DFT results

formula, space group, case, method, α_V/3 (300 K) [ppm/°C], overall Grueneisen parameter (T = 300 K), constant-pressure heat capacity (Cp) at 300 K [J/(mol K)], S at 298.15 K [J/(mol K)], lab value
ZnSe, Cmc2_1, -, PET-OMAD-S (machine-learned potential), 8.371, 0.904, 47.66, 73.14, "ZnSe (F-43m): linear thermal expansion coefficient = 7.1 10⁻⁶/K (300 K), heat capacity = 49 J/(mol K) (300 K), standard entropy = 16.8 cal/(mol K) (298 K); ZnSe (zincblende, F-43m): Grüneisen parameter = 0 (low-temperature limit, from thermal expansion)"
B1 BaO, -, -, GGA-PBEsol, 15.24, 1.890, 48.30, 73.30, "linear thermal expansion coefficient = 12.8 10⁻⁶/K, Grüneisen parameter = 1.555 (rock salt, 280 K), heat capacity = 47.78 J/(mol K), standard entropy = 70.43 J/(mol K)"
rocksalt InN, -, -, GGA-PBEsol, 11.34, 2.162, 43.48, 48.20, "InN (P63mc): standard entropy = 10.4 cal/(mol K) (298.15 K); InN (wurtzite, P63mc): linear thermal expansion coefficient = 3.8 10⁻⁶/K (298 K), heat capacity = 41.2 J/(mol K) (300 K)"
rock-salt AgCl, Fm-3m, at 2 GPa, LDA, 17.64, 1.979, 49.78, 88.32, "AgCl (Fm-3m) at ambient pressure: linear thermal expansion coefficient = 30.01 10⁻⁶/K (298 K), Grüneisen parameter = 2.12 (derived from expansion, compressibility and heat capacity), heat capacity = 50.79 J/(mol K) (298 K); AgCl (chlorargyrite, Fm-3m) at ambient pressure: standard entropy = 96.2 J/(mol K) (298.15 K)"
galena (PbS), Fm-3m, at 3 GPa, GGA-PBEsol, 12.96, 1.750, 48.98, 84.24, "PbS (Fm-3m) at ambient pressure: linear thermal expansion coefficient = 20 10⁻⁶/K (298 K), heat capacity = 49.4 J/(mol K); PbS (NaCl type, Fm-3m) at ambient pressure: Grüneisen parameter = 2; PbS (cubic, Fm-3m) at ambient pressure: standard entropy = 91.3 J/(mol K) (298 K)"
Mg2NiAgSb2, P-4m2, -, PET-OMAD-S (machine-learned potential), 16.02, 1.776, 145.50, 207.90, -
La4P3Se, Pm-3m, -, GGA-PBEsol, 9.088, 1.484, 193.04, 276.32, -
La4Bi3Sb, Pm-3m, -, GGA-PBEsol, 10.73, 1.493, 198.64, 369.84, -